VFe2NiPt in P2/c, 2 + 2 superlattice by vdW-DF2 (remark: doubtful) => net spin moment 0.8 μ_B/atom
Na4SnSe4 in P-421c by DFT-r2SCAN => E_f -1.1 eV per atom
Sr2Ni2Ge2N in C2/m by DFT-r2SCAN => calculated energy gap 0.0 eV
titanium dioxide (110) [P42/mnm] on bismuth trifluoride (010) by r²SCAN+rVV10 => separation work 0.836 J/m², shortest interfacial contact distance 1.94 angstrom, interfacial dipole energy 0.469 eV
(001) ordered CoGa0.75Al0.25 surface in P4/mmm, #123, terminated by half a plane of Ga over Co, Ga, Co and Al by DFT-r2SCAN => electron work function 4.4 eV
ZnPd2Ti in P4/mmm, #123 by DFT-PBEsol => minimum optical phonon frequency ω_min at the Γ point (imaginary modes negative) 119.5 cm^-1
NbMgF6 in C2/m, #12 by DFT-r2SCAN => mean atoms-in-molecules (AIM) charge on Mg 1.81 e, mean atoms-in-molecules (AIM) charge on Nb 2.77 e, mean atoms-in-molecules (AIM) charge on F -0.76 e
CaNTe in P21/c, #14 by r²SCAN+rVV10 => conduction-band effective mass 1.50 m_e
TlGaAlP3 in P3m1 by DFT-PBEsol => minimum optical phonon frequency ω_min at the Γ point (imaginary modes negative) 44.32 cm^-1
HfLa2N2Se2 in I4/mmm, #139 by r²SCAN shifted to the HSE06 gap => calculated absorption onset relative to the band gap 0.06 eV, direct absorption onset at α = 10 μm⁻¹ 3.04 eV, direct absorption coefficient at 589 nm 3.2 per μm, photovoltaic efficiency limit of a 0.5 μm film from direct optical transitions 25.6 %
(103) BeCu2GeTe4 surface in I-4, #82, terminated by Cu over Te, from the bulk band edges by DFT-HSE06 => surface ionization energy 5.6 eV
Cs5CI4 in P-1, #2 by DFT-r2SCAN => K0 11 GPa
Ca2Zn3O5 in R-3m by rigid-ion Morse (force field) => c44 89.07 GPa, Poisson's ratio νH in the Hill approximation 0.291, isotropic aggregate VP 6.692 km/s, aggregate shear-wave velocity VS 3.636 km/s, elastic Debye temperature θD 546.4 K
Al2InSc2N5 in R-3m, #166 by TASK => conduction-band effective mass 0.49 m_e
Sr4Rh3O10 in I4/mmm by DFT-r2SCAN => Curie point 315 K, mean-field ordering temperature 649 K, Curie–Weiss temperature 618 K, magnon bandwidth W 662 meV
SrCuAlTe3 in P21/m by r²SCAN+rVV10 shifted to the HSE06 gap => refractive index at 589 nm in a direction 22° from the a axis 3.18, refractive index at 589 nm for light polarized along b 3.36, RI at 589 nm (37° from the c axis) 3.71
Sn2VMoS8 in P3m1, #156 by DFT (LDA) => D(E) averaged from about 0.4 eV below to about 0.4 eV above EF 0.315 states/eV per atom, maximum site-projected spin moment 0.647 μ_B
TlAsTeO6 in P312, #149 by DFT-HSE06 => calculated Eg^dir 3.47 eV, calculated Eg (with SOC) 3.20 eV, calculated min. direct gap (incl. SOC) 3.44 eV
Th2RbSe6 in Immm, #71 by r²SCAN+rVV10 => unscreened Drude plasma energy 3.90 eV, smallest principal value of unscreened ħω_p 0.12 eV, lowest bulk plasmon energy 14.02 eV, interband absorption edge 1.53 eV, solar-weighted absorptance of an optically thick sample 64 %
Hf3Zn2Ga2 in Immm by DFT-r2SCAN => smallest zinc–zinc separation d_min 2.39 angstrom, closest Zn–Ga contact distance 2.47 angstrom, closest Hf–Ga contact distance 2.84 angstrom, closest Hf–Zn contact distance 2.89 angstrom
tungsten mononitride in Pnma, #62 by DFT-r2SCAN => D(E) averaged from about 0.2 eV below to about 0.2 eV above EF 0.378 states/eV per atom, Voigt–Reuss–Hill shear modulus 215.5 GPa, isotropic Young's modulus in the Voigt–Reuss–Hill (VRH) scheme 541.8 GPa, Poisson's ratio νH in the Hill approximation 0.257, isotropic aggregate VP 6.407 km/s, aggregate shear-wave velocity VS 3.663 km/s [expt.: WN (phase not stated): Young's modulus 390 GPa (single crystal)]
Sr3Fe2SnSe9 in P-3m1 by DFT-PBEsol => E_f -0.7 eV per atom
Zn3Ca2 in Immm, #71 by DFT-r2SCAN => mean atoms-in-molecules (AIM) basin volume for Ca 15.9 Å^3, mean atoms-in-molecules (AIM) basin volume for Zn 26.7 Å^3
zinc (0001) on Rb2HgO2 (001) by r²SCAN+rVV10 => shortest interfacial contact distance 3.49 angstrom, interfacial dipole energy 1.26 eV